Computed values

Mn2Ga2AlIn in Pmm2, Pmm2 order with 100% unlike pairs; PBEsol+DMFT; Sommerfeld coefficient γ 67.56 mJ/(mol K²)
Ti4RuGe in P-3m1; PET-OMat, harmonic, on a structure that the potential relaxed and DFT didn't; upper-to-lower edge frequency ratio of the lowest phonon band gap (machine-learning potential, 1 if no gap) 1; zero-point energy from a machine-learned potential 35.2 meV atom⁻¹; MLIP vibrational entropy S$_{vib}$ at 298 K 179.4 J/(mol K)
orthorhombic Y$_3$Sb$_2$Te in Immm, no. 71; r2SCAN+rVV10; energy above the hull (EAH) 0.0 meV atom⁻¹; cohesive energy E$_c$ 5.03 eV per atom; N(E$_F$) 0.30 per eV per atom; γ$_{bare}$ 4.26 mJ/(mol K²); mass density 6.01 g/cm^3; formation enthalpy with spin-orbit coupling -1.504 eV per atom
rhombohedral Sc$_4$AgZnGa$_2$ in R$\bar{3}$m, no. 166; r2SCAN; energy above the hull (EAH) 13 meV atom⁻¹; cohesive energy E$_c$ 3.79 eV per atom; N(E$_F$) 0.68 per eV per atom; γ$_{bare}$ 12.88 mJ/(mol K²); mass density 5.39 g/cm^3
PdAlCr4S8 in I-4m2; r2SCAN; C$_v$(50 K) 46 J/(mol K); C$_v$(100 K) 143 J/(mol K); C$_v$(200 K) 262 J/(mol K); C$_v$(298 K) 304 J/(mol K); C$_v$(600 K) 337 J/(mol K); C$_v$(1000 K) 344 J/(mol K)
tetragonal CrPd$_3$ in I4/mmm, no. 139; r2SCAN; energy above the hull (EAH) 7 meV atom⁻¹; cohesive energy E$_c$ 4.10 eV per atom; N(E$_F$) 1.27 per eV per atom; γ$_{bare}$ 11.96 mJ/(mol K²); mass density 10.45 g/cm^3
SiH in P-3m1; r2SCAN+rVV10; C$_v$(50 K) 5.6 J/(mol K); C$_v$(100 K) 11.0 J/(mol K); C$_v$(200 K) 21.2 J/(mol K); C$_v$(298 K) 28.8 J/(mol K); C$_v$(600 K) 38.6 J/(mol K); C$_v$(1000 K) 43.8 J/(mol K)
tetragonal Sc$_2$Cu$_2$S$_5$ in P4$_2$/m, no. 84; PBEsol+DMFT; Sommerfeld coefficient γ 6.669 mJ/(mol K²)
Li4RuH6 in R-3c; r2SCAN; S$_{vib}$ at 50 K 7 J/(mol K); S$_{vib}$ at 100 K 29 J/(mol K); S$_{vib}$ at 200 K 82 J/(mol K); S$_{vib}$ at 298 K 134 J/(mol K); S$_{vib}$ at 600 K 261 J/(mol K); S$_{vib}$ at 1000 K 377 J/(mol K)
monoclinic La$_2$MgNi$_2$Al$_3$ in Cm, no. 8; r2SCAN; energy above the hull (EAH) 46 meV atom⁻¹; cohesive energy E$_c$ 4.19 eV per atom; N(E$_F$) 0.77 per eV per atom; γ$_{bare}$ 14.56 mJ/(mol K²); mass density 5.12 g/cm^3
hexagonal Ba$_2$Sr$_3$In$_6$ in P$\bar{6}$m2, no. 187; r2SCAN; energy above the hull (EAH) 65 meV atom⁻¹; cohesive energy E$_c$ 2.69 eV per atom; N(E$_F$) 0.52 per eV per atom; γ$_{bare}$ 13.4 mJ/(mol K²); mass density 5.34 g/cm^3
Ca2Rh5B2Sb in P4/mbm; r2SCAN; energy above the hull (EAH) 35 meV atom⁻¹; cohesive energy E$_c$ 5.29 eV per atom; N(E$_F$) 0.45 per eV per atom; γ$_{bare}$ 10.6 mJ/(mol K²); mass density 8.41 g/cm^3; formation enthalpy with spin-orbit coupling -0.652 eV per atom
sibirskite (CaBO$_2$(OH)); r2SCAN; C$_v$(50 K) 10.8 J/(mol K); C$_v$(100 K) 35.4 J/(mol K); C$_v$(200 K) 66.0 J/(mol K); C$_v$(298 K) 84.6 J/(mol K); C$_v$(600 K) 115.8 J/(mol K); C$_v$(1000 K) 132.6 J/(mol K)
orthorhombic Ba$_5$CaMg$_6$ in Immm, no. 71; r2SCAN; energy above the hull (EAH) 36 meV atom⁻¹; cohesive energy E$_c$ 1.92 eV per atom; N(E$_F$) 0.85 per eV per atom; γ$_{bare}$ 24.1 mJ/(mol K²); mass density 3.02 g/cm^3
pyrochlore Dy$_2$Sn$_2$O$_7$; r2SCAN; S$_{vib}$ at 50 K 18 J/(mol K); S$_{vib}$ at 100 K 60 J/(mol K); S$_{vib}$ at 200 K 152 J/(mol K); S$_{vib}$ at 298 K 229 J/(mol K); S$_{vib}$ at 600 K 395 J/(mol K); S$_{vib}$ at 1000 K 529 J/(mol K)
PMCA Cu$_2$ZnSnS$_4$; r2SCAN; S$_{vib}$ at 50 K 30.4 J/(mol K); S$_{vib}$ at 100 K 87.2 J/(mol K); S$_{vib}$ at 200 K 184.0 J/(mol K); S$_{vib}$ at 298 K 253.6 J/(mol K); S$_{vib}$ at 600 K 386.4 J/(mol K); S$_{vib}$ at 1000 K 486.4 J/(mol K)
Mo3Pt3Co2 in Pmm2, +3% shear strain between [001] and [100]; PBEsol+DMFT; Sommerfeld coefficient γ 45.920 mJ/(mol K²)
amorphous Ga$_{0.11}$Sb$_{0.55}$Te$_{0.16}$Se$_{0.18}$; r2SCAN+rVV10 (remark: a learned potential made the glass); lattice vibrational entropy at room temperature 5.53 k_B per atom; vibrational zero-point energy 20.6 meV atom⁻¹
tetragonal LaCoSi in P4/nmm, no. 129; r2SCAN+rVV10; C$_v$(50 K) 17.1 J/(mol K); C$_v$(100 K) 39.9 J/(mol K); C$_v$(200 K) 60.9 J/(mol K); C$_v$(298 K) 67.8 J/(mol K); C$_v$(600 K) 72.9 J/(mol K); C$_v$(1000 K) 74.1 J/(mol K)
Mg4Pd2Ag in R-3m; r2SCAN; energy above the hull (EAH) 38 meV atom⁻¹; cohesive energy E$_c$ 3.01 eV per atom; N(E$_F$) 0.36 per eV per atom; γ$_{bare}$ 6.02 mJ/(mol K²); mass density 5.44 g/cm^3
orthorhombic ZrTi$_2$O in Cmmm, no. 65; r2SCAN, harmonic; high-to-low edge ratio of the lowest-lying vibrational band gap at the r2SCAN level (1 if no gap opens) 1.05; zero-point vibrational energy (ZPVE) from the r2SCAN meta-GGA 51.0 meV atom⁻¹; lattice vibrational entropy (r2SCAN, T = 298 K) 89.2 J/(mol K)
monoclinic Tl$_3$NpSn$_2$Se$_6$ in C2/m, no. 12; r2SCAN+rVV10; energy above the hull (EAH) 21 meV atom⁻¹; cohesive energy E$_c$ 3.68 eV per atom; N(E$_F$) 0.50 per eV per atom; γ$_{bare}$ 14.3 mJ/(mol K²); mass density 7.49 g/cm^3
tetragonal La$_4$Bi$_2$O in I4/mmm, no. 139; r2SCAN+rVV10; energy above the hull (EAH) 81 meV atom⁻¹; cohesive energy E$_c$ 5.16 eV per atom; N(E$_F$) 0.64 per eV per atom; γ$_{bare}$ 10.57 mJ/(mol K²); mass density 7.90 g/cm^3; formation enthalpy with spin-orbit coupling -1.592 eV per atom
triclinic C$_{14}$H$_{12}$Co$_3$N$_2$O$_{12}$ in P$\bar{1}$, no. 2; r2SCAN+rVV10; C$_v$(50 K) 69 J/(mol K); C$_v$(100 K) 198 J/(mol K); C$_v$(200 K) 374 J/(mol K); C$_v$(298 K) 499 J/(mol K); C$_v$(600 K) 744 J/(mol K); C$_v$(1000 K) 886 J/(mol K)